Compound & Functional & Remark & Zero-frequency dielectric constant \\
\hline
a-Si–Al–Ti–O (26.4 at.% Si, 5.5 at.% Al, 2.4 at.% Ti and 65.8 at.% O) & r2SCAN meta-GGA & a learned potential made the glass & 4.312 \\
amorphous Si53N47 at 2.828 g/cm³ & r2SCAN meta-GGA & a learned potential made the glass & 10.726 \\
a-Al–Y–Si–O–N (18.9 at.% Al, 15.6 at.% Y, 7.6 at.% Si, 40 at.% O and 18 at.% N) & r2SCAN meta-GGA & a learned potential made the glass & 12.065 \\
a-Zr–Si–La–Hf–O (22.1 at.% Zr, 6.5 at.% Si, 3.7 at.% La, 1.7 at.% Hf and 66 at.% O) & r2SCAN meta-GGA & a learned potential made the glass & 19.154 \\
a-Zn–Hf–Ga–O (27.1 at.% Zn, 12 at.% Hf, 3.9 at.% Ga and 57 at.% O) & r2SCAN meta-GGA & a learned potential made the glass & 14.771 \\
a-Ta–Si–Ti–O (16.5 at.% Ta, 10.4 at.% Si, 3.7 at.% Ti and 69.4 at.% O) & r2SCAN meta-GGA & a learned potential made the glass & 11.614 \\
amorphous In58Zn25Si17 oxide & r2SCAN meta-GGA & a learned potential made the glass & 13.330 \\
a-Ta–Si–O (21.4 at.% Ta, 8.3 at.% Si and 70.2 at.% O) & r2SCAN meta-GGA & a learned potential made the glass & 12.363 \\
a-Al–Si–B–O (19 at.% Al, 13.4 at.% Si, 4.9 at.% B and 62.7 at.% O) & r2SCAN meta-GGA & a learned potential made the glass & 5.570 \\
a-SiTeSe (atomic ratio Si:Te:Se = 48:20:32) & r2SCAN meta-GGA & a learned potential made the glass & 8.999 \\
amorphous As33Sb16Se51 & r2SCAN meta-GGA & a learned potential made the glass & 18.3 \\
a-Y–Si–Zr–O (18.6 at.% Y, 11.7 at.% Si, 6.2 at.% Zr and 63.6 at.% O) & r2SCAN meta-GGA & a learned potential made the glass & 13.682 \\
a-Si–Ca–O–N (26.5 at.% Si, 15.5 at.% Ca, 37.1 at.% O and 20.9 at.% N) & r2SCAN meta-GGA & a learned potential made the glass & 8.861 \\
a-Zn–Sn–O (30.4 at.% Zn, 13 at.% Sn and 56.5 at.% O) & r2SCAN meta-GGA & a learned potential made the glass & 14.069 \\
a-Hf–Al–Si–Zr–O–N (16.3 at.% Hf, 10.8 at.% Al, 6.3 at.% Si, 3.7 at.% Zr, 50.9 at.% O and 11.9 at.% N) & r2SCAN meta-GGA & a learned potential made the glass & 13.189 \\
amorphous Al51Si49 oxide & r2SCAN meta-GGA & a learned potential made the glass & 6.156 \\
amorphous In66Ga23Sn11 oxide & r2SCAN meta-GGA & a learned potential made the glass & 15.482 \\
a-GeSbSe (atomic ratio Ge:Sb:Se = 17:8:75) & r2SCAN meta-GGA & a learned potential made the glass & 10.366 \\
amorphous Si71Al24Mg5 oxide & r2SCAN meta-GGA & a learned potential made the glass & 4.759 \\
amorphous Si51N49 at 2.488 g/cm³ & r2SCAN meta-GGA & a learned potential made the glass & 10.100 \\
amorphous Si82Al11B7 oxynitride with 80% N & r2SCAN meta-GGA & a learned potential made the glass & 8.370 \\
amorphous Sb13In6Se81 & r²SCAN+rVV10 & a learned potential made the glass & 16.9 \\
a-Al–Zr–Si–O (13.5 at.% Al, 12.5 at.% Zr, 9.6 at.% Si and 64.4 at.% O) & r2SCAN meta-GGA & a learned potential made the glass & 11.069 \\
a-Al–Ti–Si–O (20.6 at.% Al, 14 at.% Ti, 2.2 at.% Si and 63.2 at.% O) & r2SCAN meta-GGA & a learned potential made the glass & 13.701 \\
a-InGeAsSe (atomic ratio In:Ge:As:Se = 10:23:35:32) & r2SCAN meta-GGA & a learned potential made the glass & 17.3 \\
a-B–Al–O–N (30.1 at.% B, 14.2 at.% Al, 34.6 at.% O and 21.2 at.% N) & r2SCAN meta-GGA & a learned potential made the glass & 6.116 \\
a-Si–Mg–P–O (20.7 at.% Si, 8.4 at.% Mg, 6 at.% P and 64.9 at.% O) & r2SCAN meta-GGA & a learned potential made the glass & 5.103 \\
amorphous In87Zn13 oxide & r2SCAN meta-GGA & a learned potential made the glass & 15.945 \\
a-Si–Ba–Y–O–N (31 at.% Si, 8.9 at.% Ba, 2.5 at.% Y, 23 at.% O and 34.5 at.% N) & r2SCAN meta-GGA & a learned potential made the glass & 10.057 \\
a-Al–Si–O (23.9 at.% Al, 13.4 at.% Si and 62.7 at.% O) & r2SCAN meta-GGA & a learned potential made the glass & 6.740 \\
a-GeSbTeSe (atomic ratio Ge:Sb:Te:Se = 41:19:27:13) & r2SCAN meta-GGA & a learned potential made the glass & 28.4 \\
a-Ta–La–Al–Te–O (7.1 at.% Ta, 6.4 at.% La, 2.4 at.% Al, 17.8 at.% Te and 66.4 at.% O) & r2SCAN meta-GGA & a learned potential made the glass & 17.800 \\